Computed values

Calculations on NaSi2P3 (C2) with r2SCAN yield a mean Bader charge on sodium atoms of 0.86 e, a mean Bader charge on silicon atoms of 2.09 e and a mean Bader charge on phosphorus atoms of -1.68 e. Calculations on monoclinic Mg2Fe3O8 (C2/m) with r2SCAN+U yield a mean Bader charge on magnesium atoms of 1.77 e, a mean Bader charge on iron atoms of 1.96 e and a mean Bader charge on oxygen atoms of -1.18 e. Calculations on trigonal Na2Li2NiF6 (P-31m) with r2SCAN+U yield a mean Bader charge on sodium atoms of 0.90 e, a mean Bader charge on lithium atoms of 0.91 e, a mean Bader charge on nickel atoms of 1.48 e and a mean Bader charge on fluorine atoms of -0.85 e. With r2SCAN, we obtain for orthorhombic MgZnGa (Amm2) a mean Bader charge on magnesium atoms of 1.57 e, a mean Bader charge on zinc atoms of -0.32 e and a mean Bader charge on gallium atoms of -1.25 e. Calculations on orthorhombic Y3MgAgAu2Al2 (Amm2) with r2SCAN yield a mean Bader charge on yttrium atoms of 1.69 e, a mean Bader charge on magnesium atoms of 1.39 e, a mean Bader charge on silver atoms of -2.45 e, a mean Bader charge on gold atoms of -2.47 e and a mean Bader charge on aluminum atoms of 0.46 e. Calculations on tetragonal SrSn2Sb (P4/mmm) with r2SCAN+rVV10 yield a mean Bader charge on strontium atoms of 1.31 e, a mean Bader charge on tin atoms of -0.25 e and a mean Bader charge on antimony atoms of -0.80 e. Calculations on monoclinic BiS2 (C2/m) with r2SCAN+rVV10 yield a mean Bader charge on bismuth atoms of 1.39 e and a mean Bader charge on sulfur atoms of -0.69 e. Calculations on triclinic Na4MoO2N2 (P-1) with r2SCAN yield a mean Bader charge on sodium atoms of 0.86 e, a mean Bader charge on molybdenum atoms of 2.28 e, a mean Bader charge on oxygen atoms of -1.32 e and a mean Bader charge on nitrogen atoms of -1.53 e. With r2SCAN+rVV10, we obtain for triclinic C10H7F2N3O (P-1) a mean Bader charge on carbon atoms of 0.46 e, a mean Bader charge on hydrogen atoms of 0.12 e, a mean Bader charge on oxygen atoms of -1.19 e, a mean Bader charge on nitrogen atoms of -0.96 e and a mean Bader charge on fluorine atoms of -0.69 e. Calculations on tetragonal SrPdF4 (I4/mcm) with r2SCAN yield a mean Bader charge on strontium atoms of 1.74 e, a mean Bader charge on palladium atoms of 1.15 e and a mean Bader charge on fluorine atoms of -0.72 e. Calculations on MgPd4In3 (I4/mmm) with r2SCAN yield a mean Bader charge on magnesium atoms of 1.61 e, a mean Bader charge on palladium atoms of -0.82 e and a mean Bader charge on indium atoms of 0.55 e. With r2SCAN, we obtain for VNiPt6 (P4/mmm) a mean Bader charge on vanadium atoms of 1.45 e, a mean Bader charge on nickel atoms of 0.51 e and a mean Bader charge on platinum atoms of -0.33 e. With r2SCAN, we obtain for cubic Tm6Cu16Al7 (Fm-3m) a mean Bader charge on thulium atoms of 1.44 e, a mean Bader charge on copper atoms of -1.02 e and a mean Bader charge on aluminum atoms of 1.12 e. With r2SCAN, we obtain for LiCuPuSe3 (Cmcm) a mean Bader charge on lithium atoms of 0.92 e, a mean Bader charge on copper atoms of 0.31 e, a mean Bader charge on plutonium atoms of 1.77 e and a mean Bader charge on selenium atoms of -1.00 e. Calculations on triclinic HgGa2TeS3 (P1) with r2SCAN+rVV10 yield a mean Bader charge on mercury atoms of 0.46 e, a mean Bader charge on gallium atoms of 1.16 e, a mean Bader charge on tellurium atoms of -0.28 e and a mean Bader charge on sulfur atoms of -0.83 e. Calculations on monoclinic BiIrO4 (C2/c) with r2SCAN yield a mean Bader charge on bismuth atoms of 1.99 e, a mean Bader charge on iridium atoms of 2.08 e and a mean Bader charge on oxygen atoms of -1.02 e. With r2SCAN+U, we obtain for rhombohedral K2NaVF6 (R-3m) a mean Bader charge on potassium atoms of 0.90 e, a mean Bader charge on sodium atoms of 0.90 e, a mean Bader charge on vanadium atoms of 2.11 e and a mean Bader charge on fluorine atoms of -0.80 e. With r2SCAN, we obtain for hexagonal ZnS (P6_3mc) a mean Bader charge on zinc atoms of 0.96 e and a mean Bader charge on sulfur atoms of -0.96 e. With r2SCAN, we obtain for Bi2(SO4)3 (C2/c) a mean Bader charge on bismuth atoms of 2.23 e, a mean Bader charge on sulfur atoms of 4.09 e and a mean Bader charge on oxygen atoms of -1.39 e. Calculations on MnIn2PaO6 (R3) with r2SCAN+U yield a mean Bader charge on manganese atoms of 1.54 e, a mean Bader charge on indium atoms of 1.89 e, a mean Bader charge on protactinium atoms of 2.67 e and a mean Bader charge on oxygen atoms of -1.33 e. With r2SCAN+U+rVV10, we obtain for SrMnInBr5 (C2/c) a mean Bader charge on strontium atoms of 1.59 e, a mean Bader charge on manganese atoms of 1.32 e, a mean Bader charge on indium atoms of 0.77 e and a mean Bader charge on bromine atoms of -0.74 e. Calculations on tetragonal Mg12CuIn3 (P4/mmm) with r2SCAN yield a mean Bader charge on magnesium atoms of 1.04 e, a mean Bader charge on copper atoms of -2.72 e and a mean Bader charge on indium atoms of -3.27 e. With r2SCAN, we obtain for monoclinic LaAu6 (C2/c) a mean Bader charge on lanthanum atoms of 1.76 e and a mean Bader charge on gold atoms of -0.29 e. Calculations on monoclinic PbHf3O8 (P2) with r2SCAN yield a mean Bader charge on lead atoms of 2.22 e, a mean Bader charge on hafnium atoms of 2.75 e and a mean Bader charge on oxygen atoms of -1.31 e.